Simulation summary

| crystal | symmetry | theory | remark | result |
|---|---|---|---|---|
| InTiSc2 | P4/mmm | MS0 | - | volume of the unit cell 87.01 Å³; number of formula units Z 1; volume per atom 21.75 Å³ |
| GaB3N2P2 | P3m1 | GGA-PBEsol | - | cell volume V (8 atoms) 81.19 Å³; volume per atom 10.15 Å³ |
| Hg2Ho | P-62m | GGA-PBEsol | - | volume of the unit cell 204.2 Å³; number of formula units Z 3; volume per atom 22.69 Å³ |
| CoMo4Ta5 | P4/mmm | GGA-PBEsol | - | unit-cell volume 158.5 Å³; number of atoms in the cell 10; volume per atom 15.85 Å³ |
| Th6IrS4 | Cmcm | r²SCAN | - | volume of the conventional unit cell (44 atoms) 1114 Å³ |
| SrBa2Sb2 | Pnma | r²SCAN | - | conventional cell volume 848.4 Å³; number of atoms in the cell 20 |
| Sc2BN3 | P-3m1 | GGA-PBEsol | - | unit cell volume (Z = 1) 55.11 Å³ |
| Li3SrGaTe4 | P-43m | r²SCAN | - | unit cell volume (9 atoms) 283.6 Å³; volume per atom 31.51 Å³ |
| ScLiK2F6 | P-3m1 | r2SCAN0 | - | unit cell volume (Z = 1) 147.0 Å³ |
| WCrPb2O6 | I4mm | r2SCAN+U | - | unit cell volume (Z = 2) 251.6 Å³; volume per atom 12.58 Å³ |
| rhombohedral CsGeBr3 | R3m | DFT-LDA | doubtful | cell volume V (hexagonal axes) 474.4 Å³; number of formula units Z 3 |
| Al2Fe3CO2 | P-3m1 | r²SCAN | - | cell volume (8 atoms) 84.40 Å³ |
| TaRh2Cu | Fm-3m | r2SCAN-L | - | cell volume V 230.9 Å³; number of atoms in the cell 16 |
| CuCo | P-6m2 | EAM (force field) | - | unit-cell volume 22.98 Å³; number of atoms in the cell 2 |
| Al2Zr | P6/mmm | TM | - | conventional cell volume 53.12 Å³; number of atoms in the cell 3 |
| Mg4SeSTe2 | Aem2 | r²SCAN | - | cell volume V (32 atoms) 916.1 Å³ |
| Sc2InN3 | P-3m1 | r²SCAN | - | unit cell volume 70.74 Å³; number of atoms in the cell 6 |
| K2CuNbS4 | Fddd | vdW-DF2 | - | unit cell volume (64 atoms) 1789 Å³ |
| CoMo | P21/m | GGA-PBEsol | - | unit cell volume (Z = 4) 102.2 Å³; volume per atom 12.78 Å³ |
| K2AlH5 | P4/mmm | r2SCANh | - | cell volume 122.3 Å³; number of formula units Z 1 |
| epsilon-FeSi-type NiSi | - | GGA-PBE | - | cell volume V 92.57 Å³; number of atoms in the cell 8 |
| SrBa3Si4 | Pmm2 | r²SCAN | - | volume of the unit cell (8 atoms) 245.6 Å³; volume per atom 30.70 Å³ |
| FeCsO3 | P-1 | r2SCAN+U | - | unit-cell volume (Z = 4) 337.8 Å³; volume per atom 16.89 Å³ |
| Bi2Hg2CaSrNa2 | I-42d | r2SCAN+rVV10 | - | unit cell volume 917.1 Å³; number of formula units Z 4 |